First-principles data

Calculations on Y3Au5 (P-62m) with DFT (r2SCAN) yield a R at λ = 450 nm of 51 %, a R at λ = 550 nm of 44 %, a R at λ = 633 nm of 50 % and a R at λ = 650 nm of 54 %.

Calculations on ScTiTa2C4 (P2/m) with DFT (r2SCAN) yield a R at λ = 450 nm of 44 %, a R at λ = 550 nm of 43 %, a R at λ = 633 nm of 40 % and a R at λ = 650 nm of 39 %.

With DFT (r2SCAN), we obtain for MgZrPt2Zn2 (P-3m1) a R at λ = 450 nm of 52 %, a R at λ = 550 nm of 54 %, a R at λ = 633 nm of 60 % and a R at λ = 650 nm of 61 %.

With DFT (r2SCAN), we obtain for BiPd6O8 (Fm-3m) a R at λ = 450 nm of 35 %, a R at λ = 550 nm of 30 %, a R at λ = 633 nm of 32 % and a R at λ = 650 nm of 31 %.

Calculations on CoRh3 (P63/mmc) with DFT (r2SCAN) yield a R at λ = 450 nm of 71 %, a R at λ = 550 nm of 72 %, a R at λ = 633 nm of 75 % and a R at λ = 650 nm of 75 %.

Calculations on ZrNiRhIr (Pmmm) with DFT (r2SCAN) yield a R at λ = 450 nm of 62 %, a R at λ = 550 nm of 56 %, a R at λ = 633 nm of 51 % and a R at λ = 650 nm of 49 %.

Calculations on BaRu2Sn2B (P4/mmm) with DFT (r2SCAN) yield a R at λ = 450 nm of 42 %, a R at λ = 550 nm of 40 %, a R at λ = 633 nm of 47 % and a R at λ = 650 nm of 48 %.

Calculations on Ca3Ga3Si2 (Cmcm) with DFT (r2SCAN) yield a R at λ = 450 nm of 49 %, a R at λ = 550 nm of 46 %, a R at λ = 633 nm of 44 % and a R at λ = 650 nm of 45 %.

Calculations on SmPtSi (I41md) with DFT (r2SCAN) yield a R at λ = 450 nm of 36 %, a R at λ = 550 nm of 52 %, a R at λ = 633 nm of 54 % and a R at λ = 650 nm of 55 %.

Calculations on La5ScAg4 (P4/mmm) with DFT (r2SCAN) yield a R at λ = 450 nm of 49 %, a R at λ = 550 nm of 53 %, a R at λ = 633 nm of 53 % and a R at λ = 650 nm of 54 %.

With DFT (r2SCAN), we obtain for La2NiGe (P21/m) a R at λ = 450 nm of 48 %, a R at λ = 550 nm of 49 %, a R at λ = 633 nm of 47 % and a R at λ = 650 nm of 47 %.

With DFT (r2SCAN), we obtain for BaLaZn2 (P4/mmm) a R at λ = 450 nm of 62 %, a R at λ = 550 nm of 62 %, a R at λ = 633 nm of 58 % and a R at λ = 650 nm of 58 %.